1. Al₃Nb₂Os (No. 194): r2SCAN net magnetic moment 0.00 μB per formula unit
2. AlB2-type TaB2 (P6/mmm): revTPSS total spin moment per formula unit 0.00 μB
3. AlLaO₆Ti₂ (No. 31): r2SCAN (remark: another spin order may be lower) total magnetization per formula unit 2.0 μ_B
4. SrFeInF7 (C2/c): r2SCAN (remark: another spin order may be lower) net moment 4.0 μB/formula unit
5. Mn2Au3Si (P21): r2SCAN (remark: the magnetic order is undecided) magnetic moment per formula unit 6.65 μB
6. Ge₃MoP₅ (No. 194): r2SCAN+rVV10 magnetic moment 0.00 μB per formula unit
7. CuMg2InSe4 (I-42m): HSE06 total magnetization per formula unit 0.00 μ_B
8. Bi2Ge2S5 (Pnma): r2SCAN+rVV10 net magnetisation 0.00 μB per formula unit